formula & space group & case & theory & remark & result & observed \\
\hline
full-Heusler Fe2TiGe & Fm-3m & - & r²SCAN & - & calculated density 8.18 g/cc; cohesive energy (E$_{coh}$) 4.76 eV/atom & - \\
Ce$_{2}$Sb & I4/mmm, no. 139 & - & r²SCAN & - & enthalpy of formation -0.99 eV/atom & - \\
Bi$_{3}$La$_{2}$Te$_{3}$I$_{9}$ & P31m, no. 157 & - & HSE06+D3 & - & calculated E$_{gap}$ 1.97 eV & - \\
MoHfCN & P3m1, no. 156 & - & SevenNet-l3i5 (machine-learned potential) & - & elastic tensor component C$_{44}$ 103.1 GPa; isotropic Poisson ratio (VRH) 0.326; longitudinal wave velocity of the polycrystalline aggregate 6.346 km s⁻¹; transverse elastic wave velocity in the polycrystal 3.224 km s⁻¹; Debye temperature from elastic constants 479.4 K & - \\
lithium fluoride (LiF) & P6$_{3}$/mmc, no. 194 & - & HSE06 & - & calculated lowest direct bandgap 9.98 eV & LiF (Fm-3m): band gap 13.6 eV (direct) \\
GaP grown at 1000 °C with anion share 0.4, incorporating 10% AlP and 10^19 beryllium atoms per cm³ & - & - & r2SCAN & - & log10 of the hole concentration in cm⁻³ 19.00; acceptor level E$_{A}$ 0.0435 eV; compensating charge density (log10 of the value in cm⁻³) 12.89; chemical-potential supersaturation -0.601 eV & - \\
CuRa$_{2}$KO$_{4}$ & I4/mmm, no. 139 & - & r²SCAN & - & magnetic moment per atom 0.00 μB per atom & - \\
NaYNiRuO6 & Pc & element: Na & r2SCAN+U & - & average voltage for complete sodium deintercalation 4.33 V & - \\
ZnPbSe$_{2}$ & P$\bar{4}$m2, no. 115 & - & LDA & without LO-TO splitting & highest optical phonon frequency at Γ 194 1/cm & - \\
Pb$_{3}$NBi & Pm$\bar{3}$m, no. 221 & - & PBEsol & - & V/N 25.4 A^3/atom & - \\
TaNb$_{2}$C$_{3}$ & P$\bar{3}$m1, no. 164 & - & PBEsol & - & calculated density 10.14 g/cc; average nearest-neighbour interatomic distance 2.216 Å; length of lattice vector a 3.144 Å; c 7.707 Å; average distance from the Nb site to its 6 nearest neighbors 2.228 Å & - \\
3R-niobium disulfide & R3m, no. 160 & two-dimensional crystal, number of layers: 4 & PBE+D3(BJ) & - & cleavage energy E$_{cl}$ 0.58 J m-2 & - \\
CuNb$_{8}$Ti$_{2}$ & I4/mmm, no. 139 & - & r²SCAN & - & V/N 17.2 A^3/atom & - \\
SrSn3F8 & P4mm & - & r²SCAN & - & r2SCAN electronic dielectric constant 3.56 & - \\
Al$_{2}$CuNi & P4/mmm, no. 123 & - & PBEsol & - & length of lattice vector a 2.886 Å; c 5.890 Å; calculated density 5.963 g/cc; average nearest-neighbour interatomic distance 2.498 Å & - \\
V$_{2}$O$_{3}$F & Imma, no. 74 & - & HSE06+D3 & - & maximum magnetic moment on an individual atom 1.49 Bohr magnetons; μ$_{0M}$ 0.56 T; ferromagnetic stabilization energy relative to the lowest competing magnetic order 14 meV per magnetic atom & - \\
lithium peroxide (Li$_{2}$O$_{2}$) & P2$_{1}$/c, no. 14 & - & r²SCAN & - & calculated density 2.22 g/cc; decomposition energy ΔE$_{d}$ (compound minus competing phases) 22 meV per atom; cohesive energy (E$_{coh}$) 3.71 eV/atom & Li2O2 (hexagonal, P63/mmc): density 2.31 g/cm³ (298 K) \\
Li$_{3}$KI$_{4}$ & Pmn2$_{1}$, no. 31 & - & r²SCAN & - & enthalpy of formation -1.43 eV/atom & - \\
BaFe2O4 & R3 & - & r2SCAN+U & - & calculated density 4.19 g/cc & BaFe2O4 (hexagonal, P63/mmc): density 4.78 g/cm³ (298 K, X-ray) \\
sodium bismuth tungstate (NaBiW$_{2}$O$_{8}$) & I$\bar{4}$, no. 82 & - & r2SCAN+rVV10 & - & V/N 13.0 A^3/atom & - \\
orthorhombic-II hafnia & - & (010) biaxial strain, ε = +1% & PBE & - & calculated E$_{gap}$ 3.25 eV & HfO2 (phase not stated): band gap 5.6 eV (approximate, gate dielectric) \\
Cd2ZnSe2Te & Cm & neutral Cd vacancy (site 4 of 4), 36-atom cell & PBE & doubtful & total spin moment per cell 0.370 Bohr magnetons; maximum local spin moment 0.080 Bohr magnetons & - \\
ScTi4S5 & P-6m2 & - & r²SCAN & - & enthalpy of formation -1.70 eV/atom & - \\
TiTaAl2 & I4/mmm & - & PET-OMat-S (machine-learned potential) & - & lowest optical phonon frequency at Γ (imaginary shown as negative) 112.4 1/cm & - \\